| crystal | symmetry | system | theory | Fröhlich scattering rate for electrons in the pristine material at 600 K [per ps] | AMSET-predicted Seebeck coefficient α at 600 K for 10¹⁹ cm⁻³ electron doping [uV/K] |
|---|---|---|---|---|---|
| ZnSb₂ | No. 33 | temperature: 600, bands: hse06, carriers: electrons, doping: 19 | AMSET without the carriers' screening of phonons (r2SCAN's bands fitted to HSE06's, with spin-orbit coupling) | 15.1 | -388 |